Formula; Symmetry; Case; Method; Result
ThNi5; P6/mmm; -; DFT-r2SCAN; states at Fermi level with spin-orbit coupling 0.78 per eV per atom
ordered HgTe₀.₈Se₀.₂; I-4; -; r2SCAN+rVV10; volume 33.5 Å³/atom
GaZnCuSe₃; Cm; -; DFT-r2SCAN; "energy above hull 15 meV/atom; cohesive energy 3.28 eV/atom; density 5.44 g/cm³"
CrO₅Se; P-1; -; DFT-r2SCAN; bulk modulus 77 GPa
P-6m2 TaN(10-10) on I4/mmm Ca4Bi2O(001); -; -; r2SCAN+rVV10; "shortest distance across 2.64 Å; interface dipole 1.22 eV"
Ag₄Sc₅Y; P4/mmm; -; DFT-r2SCAN; "mean Bader charge (Sc) 1.24 e; mean Bader charge (Ag) -1.60 e"
Ir₂CoLa₈; C2/m; -; DFT-r2SCAN; bulk modulus 40 GPa
Ba2TeS; R-3m; -; r2SCAN+rVV10; formation energy -2.25 eV/atom
PdRh₆Ni; C2/m; -; DFT-r2SCAN; "mean Bader basin volume (Ni) 10.3 Å³; mean Bader basin volume (Rh) 14.0 Å³; mean Bader basin volume (Pd) 13.8 Å³"
Ir₉YLa₂; R-3m; -; DFT-r2SCAN; "interband ε2 (0.5 eV) 95; interband ε2 (0.75 eV) 61; interband ε2 (1 eV) 49; interband ε2 (1.25 eV) 45; interband ε2 (1.5 eV) 43; interband ε2 (2 eV) 27"
CoGe₂(110); Cmce; Ge termination above Co; DFT-r2SCAN; surface energy 1.34 J/m2
BaP₃; C2/m; -; DFT-r2SCAN; "nearest neighbours (P–P) 2.18 Å; nearest neighbours (Ba–P) 3.21 Å"
PdRhGe₂; P2₁/m; -; DFT-r2SCAN; states at the Fermi level 0.33 per eV per atom
SnCa₄Te₅; I4/mmm; -; r2SCAN+rVV10; "elastic constant (C11) 78.2 GPa; elastic constant (C12) 37.8 GPa; elastic constant (C13) 12.5 GPa; elastic constant (C33) 101 GPa; elastic constant (C44) 18.0 GPa; elastic constant (C66) 46.2 GPa"
K2S; P63/mmc; -; r2SCAN+rVV10; "gap slope with pressure 173 meV/GPa; computed gap slope with log volume -3.84 eV; computed least direct gap slope with log volume -3.84 eV; hydrostatic bulk modulus 22.2 GPa"
Ta₃B₂S; P6₃/mmc; -; DFT-r2SCAN; "interband ε2 (3 eV) 13; interband ε2 (5 eV) 11"